Calculated properties

| compound | space group | measured | theory | result |
|---|---|---|---|---|
| orthorhombic ordered SnSe<sub>0.5</sub>S<sub>1.5</sub> | Pmn2<sub>1</sub>, no. 31 | - | r²SCAN+rVV10 shifted to the HSE06 gap | refractive index at 589 nm (along a) 3.08; refractive index at 589 nm (along b) 3.04; refractive index at 589 nm (along c) 2.95 |
| monoclinic Tl<sub>3</sub>PrY<sub>2</sub>Te<sub>6</sub> | C2/m, no. 12 | - | r²SCAN+rVV10 shifted to the HSE06 gap | refractive index at 589 nm (along b) 3.50; refractive index at 589 nm (along a) 3.50; refractive index at 589 nm (perpendicular to the ab plane) 3.55 |
| Rb2PmHoS4 | P2/m | - | r²SCAN+rVV10 shifted to the HSE06 gap | refractive index at 589 nm (perpendicular to the ab plane) 2.18; refractive index at 589 nm (along b) 2.30; refractive index at 589 nm (along a) 2.30 |
| trigonal LiRaCuF<sub>6</sub> | P312, no. 149 | - | r²SCAN shifted to the HSE06 gap | refractive index at 589 nm (across c) 1.58; refractive index at 589 nm (along c) 1.59 |
| orthorhombic Y<sub>2</sub>BiFeO<sub>7</sub> | Imma, no. 74 | - | r²SCAN+U shifted to the HSE06 gap | refractive index at 589 nm (along a) 2.51; refractive index at 589 nm (along b) 2.29; refractive index at 589 nm (along c) 2.36 |
| monoclinic Cr<sub>3</sub>Sb(PO<sub>4</sub>)<sub>4</sub> | Pm, no. 6 | - | r²SCAN+U shifted to the HSE06 gap | refractive index at 589 nm (along b) 1.96; refractive index at 589 nm (at 30° from c) 1.96; refractive index at 589 nm (at 30° from a) 1.98 |
| triclinic C<sub>14</sub>H<sub>8</sub>Mn<sub>2</sub>N<sub>12</sub>W | P-1, no. 2 | - | r²SCAN+rVV10 shifted to the HSE06 gap | refractive index at 589 nm (at 21° from b) 1.78; refractive index at 589 nm (at 12° from c) 1.88; refractive index at 589 nm (at 30° from a) 1.92 |
| monoclinic CaCoO<sub>3</sub> | P2<sub>1</sub>/m, no. 11 | - | r²SCAN+U shifted to the HSE06 gap | refractive index at 589 nm (at 37° from c) 2.91; refractive index at 589 nm (at 21° from a) 3.78; refractive index at 589 nm (along b) 4.57 |
| trigonal CsDy(SeO<sub>4</sub>)<sub>2</sub> | P-3, no. 147 | - | r²SCAN shifted to the HSE06 gap | refractive index at 589 nm (across c) 1.62; refractive index at 589 nm (along c) 1.64 |
| CsYBeSe3 | Cmcm | - | r²SCAN+rVV10 shifted to the HSE06 gap | refractive index at 589 nm (along a) 2.40; refractive index at 589 nm (along b) 2.26; refractive index at 589 nm (along c) 2.39 |
| InGa3Te4 | P63mc | - | r²SCAN+rVV10 shifted to the HSE06 gap | refractive index at 589 nm (across c) 3.43; refractive index at 589 nm (along c) 3.34 |
| avogadrite (potassium borofluoride) | Pnma, no. 62 | refractive index 1.3 (avogadrite, at 589 nm) | r²SCAN shifted to the HSE06 gap | refractive index at 589 nm (along a) 1.36; refractive index at 589 nm (along b) 1.35; refractive index at 589 nm (along c) 1.35 |
| monoclinic CmB<sub>3</sub>O<sub>6</sub> | C2/c, no. 15 | - | r²SCAN shifted to the HSE06 gap | refractive index at 589 nm (at 13° from c) 1.70; refractive index at 589 nm (at 49° from a) 1.76; refractive index at 589 nm (along b) 1.77 |
| monoclinic Co<sub>3</sub>OF<sub>5</sub> | P2<sub>1</sub>, no. 4 | - | r²SCAN+U shifted to the HSE06 gap | refractive index at 589 nm (at 38° from c) 1.74; refractive index at 589 nm (along b) 1.96; refractive index at 589 nm (at 36° from a) 2.00 |
| triclinic C<sub>16</sub>H<sub>12</sub>BF<sub>4</sub>FeNO<sub>2</sub> | P-1, no. 2 | - | r²SCAN+rVV10 shifted to the HSE06 gap | refractive index at 589 nm (at 41° from b) 1.76; refractive index at 589 nm (at 43° from a) 1.84; refractive index at 589 nm (at 48° from a) 1.92 |
| tetragonal Na<sub>2</sub>ReF<sub>6</sub> | P4<sub>2</sub>/mnm, no. 136 | - | r²SCAN shifted to the HSE06 gap | refractive index at 589 nm (across c) 1.47; refractive index at 589 nm (along c) 1.49 |
| NiTiAsO6 | P-31c | - | r²SCAN+U shifted to the HSE06 gap | refractive index at 589 nm (across c) 1.81; refractive index at 589 nm (along c) 0.61 |
| triclinic C<sub>12</sub>H<sub>24</sub>Ca<sub>2</sub>CoN<sub>6</sub>O<sub>24</sub> | P-1, no. 2 | - | r²SCAN+U+rVV10 shifted to the HSE06 gap | refractive index at 589 nm (at 43° from b) 1.52; refractive index at 589 nm (at 33° from a) 1.75; refractive index at 589 nm (at 14° from c) 1.78 |
| K2Er2PaS6 | C2/m | - | r²SCAN+rVV10 shifted to the HSE06 gap | refractive index at 589 nm (perpendicular to the ab plane) 2.08; refractive index at 589 nm (along b) 2.56; refractive index at 589 nm (along a) 2.57 |
| rhombohedral CsPbAs | R3m, no. 160 | - | r²SCAN shifted to the HSE06 gap + SOC | refractive index at 589 nm (across c) 3.80; refractive index at 589 nm (along c) 3.04 |
| NH4PO3 | P212121 | NH4PO3 (monoclinic): refractive index 1.49 (single crystal, at 589 nm, least principal value) | r²SCAN+rVV10 shifted to the HSE06 gap | refractive index at 589 nm (along a) 1.53; refractive index at 589 nm (along b) 1.57; refractive index at 589 nm (along c) 1.55 |
| rhombohedral Na<sub>3</sub>Sc<sub>3</sub>ZrSe<sub>8</sub> | R-3m, no. 166 | - | r²SCAN shifted to the HSE06 gap | refractive index at 589 nm (across c) 3.16; refractive index at 589 nm (along c) 2.59 |
| triclinic K<sub>2</sub>Se<sub>5</sub>S<sub>4</sub> | P1, no. 1 | - | r²SCAN+rVV10 shifted to the HSE06 gap | refractive index at 589 nm (at 45° from c) 2.59; refractive index at 589 nm (at 30° from a) 3.04; refractive index at 589 nm (at 42° from b) 3.22 |
| trigonal Np<sub>2</sub>O<sub>2</sub>Se | P-3m1, no. 164 | - | r²SCAN shifted to the HSE06 gap | refractive index at 589 nm (across c) 3.53; refractive index at 589 nm (along c) 3.39 |